ZrGeSb (P4/nmm) was studied in r2SCAN meta-GGA, where its density equals 7.46 g/cm³, its cohesive energy equals 4.69 eV/atom and its states at Fermi level equals 0.32 per eV per atom.